Simulation summary

formula  symmetry  functional  threshold energy for direct absorption of 1 per micrometer [eV]  theoretical absorption onset energy minus bandgap [eV]  threshold energy for direct absorption of 10 per micrometer [eV]  α_dir(589 nm) [per μm]  limiting efficiency of a 0.5-micrometre-thick solar cell based on the direct absorption spectrum [%]
H8KN4Yb  C2/c  r2SCAN shifted to the HSE06 gap  4.11  0.08  4.87  0.00  0.0